podlesnoite (BaCa2(CO3)2F2); DFT-r2SCAN; volume of the conventional unit cell (Z = 4) 687.4 Å³
InAlO3 (space group R3c, rhombohedral); DFT-r2SCAN; unit-cell volume (hexagonal axes) 305.2 Å³; number of formula units Z 6
CaMgAl (space group P-62m, hexagonal); MACE-MPA-0 (machine-learned potential) (remark: doubtful: it relaxed to a cell whose proportions differ from the given one's by over 8%); volume of the unit cell (Z = 3) 229.5 Å³
Fe3Co2Ni (space group Cmmm, orthorhombic); PET-OMat-S (machine-learned potential); unit cell volume (Z = 2) 137.4 Å³